Calculated properties

| crystal | space group | system | method | remark | result |
|---|---|---|---|---|---|
| Br3MnRb | P63cm | - | r²SCAN+U+rVV10 | - | average on-site IFC (Rb) 15 N/m; average on-site IFC (Mn) 79 N/m; average on-site IFC (Br) 53 N/m |
| InMnPdPt | I-4m2 | - | r²SCAN | - | elastic stiffness C11 244 GPa; elastic stiffness C12 69.8 GPa; elastic stiffness C13 146 GPa; elastic stiffness C33 166 GPa; elastic stiffness C44 73.4 GPa; elastic stiffness C66 2.2 GPa |
| Eu2O5PdRa | P4/mbm | - | r²SCAN | - | energy above the ground-state hull 0.0 meV atom⁻¹; cohesive energy of the solid 5.21 eV/atom; theoretical density 8.90 g/cm³; ΔEf with SOC -2.541 eV/atom |
| Hf2SiZr | Cmcm | - | r²SCAN | - | K0 126 GPa |
| Cr2MnO8 | Pnnm | - | r²SCAN+U | - | enthalpy of formation -1.61 eV/atom |
| CuMo2Rh | Pmm2 | - | PET-OMat-S (machine-learned potential) | - | lowest ω_opt(Γ) (< 0 if imaginary) 92.04 1/cm |
| Al2GeMn | Cmcm | - | r²SCAN | - | enthalpy of formation -0.09 eV/atom |
| HfNiRuV | P4mm | - | SevenNet-l3i5 (machine-learned potential) | - | K0 189 GPa |
| BaNa2O7V2 | R32 | - | r²SCAN | - | Ba 5p orbital occupancy per atom 6.0; occupied Ba 5p band centre relative to the VBM -9.77 eV; V 3d orbital occupancy per atom 3.0; occupied V 3d band centre relative to the VBM -2.58 eV; O 2p orbital occupancy per atom 4.9; occupied O 2p band centre relative to the VBM -1.52 eV |
| Ba2Cu3O5 | C2/m | point defect Zn_Cu (4-fold site), substituted fraction x = 1/15 | HSE | doubtful: the run may have ended in a false, metastable or unconverged electronic or spin state | ΔE_sub -1.44 eV |
| AgInTiZn | P4mm | - | r²SCAN | - | atomic volume 17.4 Å^3/atom |
| Fm-3m hafnium nitride (100)/Pm-3m ZrRu(100) interface | - | - | r²SCAN+rVV10 | - | work of interfacial separation 5.29 J m-2; shortest film–substrate distance 2.10 Å; work function of the film minus that of the substrate -1.88 eV |